Calculations on Ba2Zr7O16 (R-3) with r2SCAN yield a field gradient Vzz (Ba) of -10.7 ×10²¹ V/m², a field gradient's asymmetry (Ba) of 0.00, a quadrupole coupling size (Ba) of 61.0 MHz and a highest NQR line (Ba) of 30.5 MHz.

Calculations on C2H7N7O (P21/c) with r²SCAN+rVV10 yield a field gradient Vzz (O) of 13.3 ×10²¹ V/m², a field gradient's asymmetry (O) of 0.53, a quadrupole coupling size (O) of 8.26 MHz and a highest NQR line (O) of 2.36 MHz.

With r²SCAN+rVV10, we obtain for La6GeP4 (Cmcm) a field gradient Vzz (Ge) of -6.37 ×10²¹ V/m², a field gradient's asymmetry (Ge) of 0.57, a quadrupole coupling size (Ge) of 30.2 MHz and a highest NQR line (Ge) of 4.89 MHz.

Calculations on NbRb2I6 (C2/m) with r²SCAN+rVV10 yield a field gradient Vzz (Rb) of -1.10 ×10²¹ V/m², a field gradient's asymmetry (Rb) of 0.17, a quadrupole coupling size (Rb) of 3.54 MHz, a highest NQR line (Rb) of 1.78 MHz, a field gradient Vzz (Nb) of 10.8 ×10²¹ V/m² and a field gradient's asymmetry (Nb) of 0.09.

Calculations on Y3LaRb4Te8 (R-3m) with r²SCAN+rVV10 yield a field gradient Vzz (La) of 1.72 ×10²¹ V/m², a field gradient's asymmetry (La) of 0.00, a quadrupole coupling size (La) of 8.58 MHz, a highest NQR line (La) of 1.84 MHz, a field gradient Vzz (Y) of 0.61 ×10²¹ V/m² and a field gradient's asymmetry (Y) of 0.92.

With r2SCAN, we obtain for AlTaZr2 (P4/mmm) a field gradient Vzz (Zr) of 2.98 ×10²¹ V/m², a field gradient's asymmetry (Zr) of 0.00, a quadrupole coupling size (Zr) of 12.7 MHz, a highest NQR line (Zr) of 3.81 MHz, a field gradient Vzz (Ta) of 15.6 ×10²¹ V/m² and a field gradient's asymmetry (Ta) of 0.00.

Calculations on cesium tetraperoxotungstate (Cs2W(O2)4) (P21/c) with r2SCAN yield a field gradient Vzz (W) of -18.3 ×10²¹ V/m² and a field gradient's asymmetry (W) of 0.08.

With r²SCAN+rVV10, we obtain for Ag2SiTe3 (Imm2) a field gradient Vzz (Ag) of 2.17 ×10²¹ V/m², a field gradient's asymmetry (Ag) of 0.89, a field gradient Vzz (Si) of -2.78 ×10²¹ V/m² and a field gradient's asymmetry (Si) of 0.83.